Simulation summary

r2SCAN+rVV10 run on Sr2ThHfP4 (space group P2/m) finished: permittivity at 633 nm (ε1) = 9.6, permittivity at 633 nm (ε2) = 12
r2SCAN+rVV10 run on rock salt cadmium telluride finished: permittivity at 633 nm (ε1) = 18, permittivity at 633 nm (ε2) = 2.7
r2SCAN meta-GGA run on Pd9Si2Sb (space group P4/mmm) finished: permittivity at 633 nm (ε1) = -3.0, permittivity at 633 nm (ε2) = 36
r2SCAN meta-GGA run on Ca3Ga4Ge2 (space group P-62m) finished: permittivity at 633 nm (ε1) = 3.8, permittivity at 633 nm (ε2) = 33
r2SCAN+rVV10 run on Y4GePTe2 (space group P2/m) finished: permittivity at 633 nm (ε1) = 7.3, permittivity at 633 nm (ε2) = 9.2
r2SCAN meta-GGA run on AcScPd2Ga2 (space group P-3m1) finished: permittivity at 633 nm (ε1) = -2.3, permittivity at 633 nm (ε2) = 10
r2SCAN+rVV10 run on Sc4SnTe3 (space group I4/mmm) finished: permittivity at 633 nm (ε1) = 5.0, permittivity at 633 nm (ε2) = 11
r2SCAN meta-GGA run on Ca2IrCu3 (space group R-3m) finished: permittivity at 633 nm (ε1) = -4.1, permittivity at 633 nm (ε2) = 26
r2SCAN meta-GGA run on Pd3PtGa (space group Pnma) finished: permittivity at 633 nm (ε1) = -8.9, permittivity at 633 nm (ε2) = 22
r2SCAN meta-GGA run on Sc5Al2Bi2 (space group Cmce) finished: permittivity at 633 nm (ε1) = 2.0, permittivity at 633 nm (ε2) = 12
r2SCAN meta-GGA run on Sc4AgAl3 (space group Pmmm) finished: permittivity at 633 nm (ε1) = -1.9, permittivity at 633 nm (ε2) = 22
r2SCAN meta-GGA run on Ca2AuGa (space group Amm2) finished: permittivity at 633 nm (ε1) = -6.3, permittivity at 633 nm (ε2) = 9.5
r2SCAN meta-GGA run on BaAgAu4Sn2 (space group R-3m) finished: permittivity at 633 nm (ε1) = -7.3, permittivity at 633 nm (ε2) = 18
r2SCAN meta-GGA run on Zr2Rh4Zn3 (space group C2/m) finished: permittivity at 633 nm (ε1) = 2.5, permittivity at 633 nm (ε2) = 21
r2SCAN meta-GGA run on CeIrGeH (space group P-6m2) finished: permittivity at 633 nm (ε1) = -5.5, permittivity at 633 nm (ε2) = 18
r2SCAN meta-GGA run on Ca5LaAg6 (space group Cmmm) finished: permittivity at 633 nm (ε1) = -1.7, permittivity at 633 nm (ε2) = 11
r2SCAN meta-GGA run on Sc4C2BiAs (space group P-6m2) finished: permittivity at 633 nm (ε1) = 7.6, permittivity at 633 nm (ε2) = 13
r2SCAN+rVV10 run on Y2InTe4 (space group Fd-3m) finished: permittivity at 633 nm (ε1) = 9.4, permittivity at 633 nm (ε2) = 2.6
r2SCAN meta-GGA run on Cu3AgIn (space group C2/m) finished: permittivity at 633 nm (ε1) = -18, permittivity at 633 nm (ε2) = 13
r2SCAN meta-GGA run on chromium germanium carbide MAX phase finished: permittivity at 633 nm (ε1) = 3.6, permittivity at 633 nm (ε2) = 22
r2SCAN meta-GGA run on Ca2NiZn2 (space group Ibam) finished: permittivity at 633 nm (ε1) = -5.5, permittivity at 633 nm (ε2) = 10
r2SCAN meta-GGA run on Hf4NiSi (space group I422) finished: permittivity at 633 nm (ε1) = -6.5, permittivity at 633 nm (ε2) = 16
r2SCAN meta-GGA run on Co2TaAl (space group P4/mmm) finished: permittivity at 633 nm (ε1) = 16, permittivity at 633 nm (ε2) = 15
r2SCAN meta-GGA run on YPd15Sb4 (space group P4/mmm) finished: permittivity at 633 nm (ε1) = -4.9, permittivity at 633 nm (ε2) = 31
r2SCAN meta-GGA run on V12IrGe3 (space group Pmmm) finished: permittivity at 633 nm (ε1) = -4.4, permittivity at 633 nm (ε2) = 32
r2SCAN meta-GGA run on Ba2LaReO6 (space group Fm-3m) finished: permittivity at 633 nm (ε1) = 4.3, permittivity at 633 nm (ε2) = 0.04
r2SCAN meta-GGA run on NbCrGaC (space group P-3m1) finished: permittivity at 633 nm (ε1) = 8.0, permittivity at 633 nm (ε2) = 21
r2SCAN meta-GGA run on SrRu2Ge3 (space group Cmcm) finished: permittivity at 633 nm (ε1) = -2.1, permittivity at 633 nm (ε2) = 13
r2SCAN+rVV10 run on LaBi2 (space group Cmmm) finished: permittivity at 633 nm (ε1) = 2.5, permittivity at 633 nm (ε2) = 22
r2SCAN meta-GGA run on CeNi (space group Cmcm) finished: permittivity at 633 nm (ε1) = -1.1, permittivity at 633 nm (ε2) = 24
r2SCAN meta-GGA run on Ta2PdS5 (space group C2/m) finished: permittivity at 633 nm (ε1) = 8.6, permittivity at 633 nm (ε2) = 4.9
r2SCAN meta-GGA run on Ti2CSe (space group R3m) finished: permittivity at 633 nm (ε1) = 3.0, permittivity at 633 nm (ε2) = 15